Calculated properties

Ti5MoBi2 in I4/mmm, No. 139 by r²SCAN => energy above hull 88 meV/atom, cohesive energy 4.33 eV/atom, states at Fermi level 0.91 per eV per atom, unenhanced Sommerfeld coefficient 17.20 mJ/(mol K²), density 8.52 g/cm³, formation energy with spin-orbit coupling -0.101 eV/atom
BaMgInGe2 in I-4m2, No. 119 by r²SCAN => energy above hull 21 meV/atom, cohesive energy 3.28 eV/atom, states at Fermi level 0.34 per eV per atom, unenhanced Sommerfeld coefficient 4.00 mJ/(mol K²), density 5.47 g/cm³